{"compound": "La₂AgGaTe₅", "space_group": "Cmc2₁", "method": "r²SCAN+rVV10", "volume of the conventional unit cell [Å³]": 1092, "number of atoms in the cell": 36}
{"compound": "AlN", "space_group": "P42/mnm", "method": "OFR2", "volume of the conventional unit cell [Å³]": 87.22, "number of atoms in the cell": 8}
{"compound": "KCo₂PdBr₈", "space_group": "P-1", "method": "r²SCAN+U+rVV10", "cell volume V [Å³]": 340.0, "number of formula units Z": 1}
{"compound": "Cu(C₅H₃O₂N₂)(N₃)", "space_group": "C2/c", "method": "r²SCAN+rVV10", "cell volume V [Å³]": 1400, "number of formula units Z": 8}
{"compound": "modified spinel magnesium orthosilicate", "method": "r2SCAN", "unit cell volume (56 atoms) [Å³]": 537.9}
{"compound": "K₄Sb₂O₅", "space_group": "Amm2", "method": "MACE-MPA-0 (machine-learned potential)", "volume of the unit cell [Å³]": 482.4, "number of formula units Z": 2, "volume per atom [Å³]": 21.93}
{"compound": "rhombohedral germanium monoselenide", "method": "PBEsol", "unit cell volume (hexagonal axes, 6 atoms) [Å³]": 131.4, "volume per atom [Å³]": 21.89}
{"compound": "cubic K3Bi", "space_group": "Fm-3m", "method": "PET-MAD-S 1.6+D3(BJ) (machine-learned potential)", "cell volume V (Z = 4) [Å³]": 606.8}
{"compound": "KHgTl", "space_group": "Pnma", "method": "r2SCAN", "cell volume V [Å³]": 395.4, "number of atoms in the cell": 12, "volume per atom [Å³]": 32.95}
{"compound": "Hf₄AuHgC₂", "space_group": "P-6m2", "method": "r2SCAN", "conventional cell volume (Z = 1) [Å³]": 133.7, "volume per atom [Å³]": 16.71}
{"compound": "YSc₂Al₂N₅", "space_group": "R3m", "method": "PBEsol", "unit-cell volume (hexagonal axes, 30 atoms) [Å³]": 319.2}
{"compound": "LiLuNi₂B₈", "space_group": "Amm2", "method": "r2SCAN", "unit cell volume (Z = 2) [Å³]": 211.2, "volume per atom [Å³]": 8.800}
{"compound": "hexagonal-diamond germanium", "space_group": "P6₃/mmc", "method": "LDA", "cell volume (4 atoms) [Å³]": 87.27, "volume per atom [Å³]": 21.82}
{"compound": "Zn3SO2", "space_group": "Cmc21", "method": "MACE-MPA-0 (machine-learned potential)", "unit-cell volume [Å³]": 347.3, "number of atoms in the cell": 24}
{"compound": "MgTa₂Se₆", "space_group": "Imm2", "method": "WC", "conventional cell volume [Å³]": 441.4, "number of formula units Z": 2}
{"compound": "lanthanum manganite", "space_group": "Pm-3m", "method": "PBEsol", "unit cell volume [Å³]": 56.85, "number of atoms in the cell": 5}
{"compound": "KBeN", "space_group": "Cmce", "method": "PET-MAD-S 1.6 (machine-learned potential)", "conventional cell volume (24 atoms) [Å³]": 322.5, "volume per atom [Å³]": 13.44}
{"compound": "RbTlSe", "space_group": "R3m", "method": "LDA", "unit cell volume (hexagonal axes) [Å³]": 308.6, "number of atoms in the cell": 9}
{"compound": "rock-salt scandium monosulfide", "space_group": "Fm-3m", "method": "PBEsol", "cell volume V (Z = 4) [Å³]": 136.2}
{"compound": "Li₂MgZn", "space_group": "Fm-3m", "method": "vdW-DF-cx", "cell volume (16 atoms) [Å³]": 262.8}
{"compound": "K3Ag3P2", "space_group": "R-3m", "method": "r2SCAN", "unit cell volume (hexagonal axes) [Å³]": 633.4, "number of atoms in the cell": 24}
{"compound": "Ti2Cu3Ga", "space_group": "P4/mmm", "method": "rVV10", "unit cell volume [Å³]": 87.19, "number of atoms in the cell": 6}
{"compound": "Lu2NiSiS6", "space_group": "P4/mmm", "method": "r2SCAN", "unit-cell volume [Å³]": 182.1, "number of formula units Z": 1, "volume per atom [Å³]": 18.21}
{"compound": "carbon diselenide", "space_group": "Pnma", "method": "PET-MAD-S 1.6+D3(BJ) (machine-learned potential)", "volume of the unit cell [Å³]": 350.7, "number of formula units Z": 4}
{"compound": "SrSnO3", "space_group": "R-3c", "method": "PBEsol", "cell volume (hexagonal axes) [Å³]": 397.2, "number of atoms in the cell": 30}
{"compound": "Sn₇Si", "space_group": "P-43m", "method": "PBEsol", "cell volume (8 atoms) [Å³]": 262.2}
{"compound": "Cu₃Al", "space_group": "R-3m", "method": "r2SCAN", "unit-cell volume (hexagonal axes) [Å³]": 146.5, "number of atoms in the cell": 12, "volume per atom [Å³]": 12.21}
{"compound": "HfO2", "space_group": "P42/nmc", "method": "rMS-RPBEl", "unit cell volume [Å³]": 67.23, "number of formula units Z": 2}
{"compound": "MnVFe₁₆Pd₆", "space_group": "Fmmm", "method": "PBEsol", "remark": "doubtful", "unit-cell volume [Å³]": 1190, "number of atoms in the cell": 96, "volume per atom [Å³]": 12.39}
{"compound": "MgCd₄O₅", "space_group": "R3m", "method": "MACE-MPA-0 (machine-learned potential)", "unit cell volume (hexagonal axes, 30 atoms) [Å³]": 481.6}
{"compound": "YSc₂As₃", "space_group": "I4/mmm", "method": "PET-OMAD-S (machine-learned potential)", "volume of the conventional unit cell [Å³]": 255.2, "number of formula units Z": 2}
{"compound": "CaSn₂Te₃", "space_group": "P-3m1", "method": "r2SCAN", "unit cell volume (Z = 1) [Å³]": 197.0, "volume per atom [Å³]": 32.83}